- Hf2C in Pnma: r2SCAN meta-GGA mean Bader charge on hafnium atoms 1.19 e, mean Bader charge on carbon atoms -2.38 e
- Sr-Ag-Au compound Sr₆AgAu₅ in #65: r2SCAN meta-GGA mean Bader charge on strontium atoms 1.34 e, mean Bader charge on silver atoms -1.05 e, mean Bader charge on gold atoms -1.40 e
- Ca-Rh-Zn compound Ca₃Rh₇Zn₂ in #166: r2SCAN meta-GGA mean Bader charge on calcium atoms 1.37 e, mean Bader charge on rhodium atoms -0.65 e, mean Bader charge on zinc atoms 0.23 e
- LiSbTeO₆ in #163: r2SCAN meta-GGA mean Bader charge on lithium atoms 0.93 e, mean Bader charge on antimony atoms 3.05 e, mean Bader charge on tellurium atoms 3.40 e, mean Bader charge on oxygen atoms -1.23 e
- C₁₂H₁₁BrN₂O in #2: r²SCAN+rVV10 mean Bader charge on carbon atoms 0.18 e, mean Bader charge on hydrogen atoms 0.06 e, mean Bader charge on oxygen atoms -0.80 e, mean Bader charge on nitrogen atoms -0.97 e, mean Bader charge on bromine atoms -0.10 e
- CeCo3B2 in P6/mmm: r2SCAN meta-GGA mean Bader charge on cerium atoms 1.27 e, mean Bader charge on cobalt atoms -0.10 e, mean Bader charge on boron atoms -0.49 e
- La-Mg-Pd compound LaMg₁₀Pd₂ in #69: r2SCAN meta-GGA mean Bader charge on lanthanum atoms 1.09 e, mean Bader charge on palladium atoms -3.30 e
- NaICl6 in C2/c: r²SCAN+rVV10 mean Bader charge on sodium atoms 0.90 e, mean Bader charge on iodine atoms 1.79 e, mean Bader charge on chlorine atoms -0.45 e
- C₁₂H₁₄N₂O₂S₄ in #14: r²SCAN+rVV10 mean Bader charge on carbon atoms 0.28 e, mean Bader charge on hydrogen atoms 0.03 e, mean Bader charge on oxygen atoms -1.19 e, mean Bader charge on nitrogen atoms -1.28 e, mean Bader charge on sulfur atoms 0.30 e
- Y₃AsO₇ in #63: r2SCAN meta-GGA mean Bader charge on yttrium atoms 2.25 e, mean Bader charge on arsenic atoms 2.85 e, mean Bader charge on oxygen atoms -1.37 e
- C₈H₈Br₂N₂O₃ in #9: r²SCAN+rVV10 mean Bader charge on carbon atoms 0.24 e, mean Bader charge on hydrogen atoms 0.15 e, mean Bader charge on oxygen atoms -0.71 e, mean Bader charge on nitrogen atoms -0.40 e, mean Bader charge on bromine atoms -0.09 e
- sodium yttrium scandium telluride Na₃Y₂ScTe₆ in #12: r²SCAN+rVV10 mean Bader charge on sodium atoms 0.85 e, mean Bader charge on yttrium atoms 1.87 e, mean Bader charge on scandium atoms 1.73 e, mean Bader charge on tellurium atoms -1.34 e